First-principles data

Within r2SCAN, the O 1s XPS peak of MoSnSr2O6 [P21/c] (reference: IrO2, in space group 136) is found to have a binding energy from the valence band top of 529.96 eV, a binding energy shift of -0.04 eV, an initial state part of the shift of -0.79 eV and a screening part of the shift of 0.75 eV.

Within r2SCAN, the Nb 3d XPS peak of Nb6Mg3O11 [P-3m1] (reference: niobium, in space group 229) is found to have a binding energy from the valence band top of 204.29 eV and an initial state part of the shift of 1.28 eV.

Within r2SCAN, the Zn 2p XPS peak of Zn2Sr2Sb3 [C2/m] (reference: zinc, in space group 194) is found to have a binding energy from the valence band top of 1022.20 eV, a binding energy shift of 0.40 eV, an initial state part of the shift of -0.14 eV and a screening part of the shift of 0.54 eV.

Within HSE06, the S 2p3/2 XPS peak of Bi2O2S [Pnnm] is found to have a binding energy from the valence band top of 159.05 eV.

Within HSE06, the W 4f7/2 XPS peak of WY6O12 [R-3] is found to have a binding energy from the valence band top of 32.90 eV.

Within r2SCAN, the In 3d XPS peak of WIn2O4 [P-3m1] (reference: indium, in space group 139) is found to have a binding energy from the valence band top of 444.32 eV, a binding energy shift of 0.42 eV, an initial state part of the shift of -1.28 eV and a screening part of the shift of 1.70 eV.

The Nb 3d5/2 XPS peak of Nb2Ba4O9 [P63/m] was studied in HSE06, where its binding energy from the valence band top equals 202.72 eV.

Within HSE06, the Ga 2p3/2 XPS peak of BiGa8As7 [F-43m] is found to have a binding energy from the valence band top of 1113.95 eV.

Within HSE06, the Zn 2p3/2 XPS peak of Zn3MgSe4 [P-43m] is found to have a binding energy from the valence band top of 1018.09 eV.

Within HSE06, the In 3d5/2 XPS peak of In4Te3 [Pnnm] is found to have a binding energy from the valence band top of 441.77 eV.

Within r2SCAN, the O 1s core level of cubic La2O3 [Ia-3] (reference: IrO2, in space group 136) is found to have a binding energy from the valence band top of 527.19 eV, a binding energy shift of -2.81 eV, an initial state part of the shift of -4.10 eV and a screening part of the shift of 1.29 eV.

Within HSE06, the F 1s core level of rutile MgF2 [P42/mnm] is found to have a binding energy from the valence band top of 679.85 eV.

Within r2SCAN, the O 1s XPS peak of CdI2-type NiO2 (reference: IrO2, in space group 136) is found to have a binding energy from the valence band top of 528.30 eV, a binding energy shift of -1.70 eV, an initial state part of the shift of -1.70 eV and a screening part of the shift of 0.00 eV.

The V 2p3/2 core level of NbVO5 [Pnma] was studied in HSE06, where its binding energy from the valence band top equals 514.17 eV.

Within r2SCAN, the Se 3d XPS peak of Ge4SeS3 [P-1] (reference: 2H-NbSe2, in space group 194) is found to have a binding energy from the valence band top of 53.75 eV, a binding energy shift of 0.65 eV, an initial state part of the shift of 0.38 eV and a screening part of the shift of 0.27 eV.

The Ta 4f7/2 core level of wolframite-type ScTaO4 [P2/c] was studied in HSE06, where its binding energy from the valence band top equals 22.47 eV.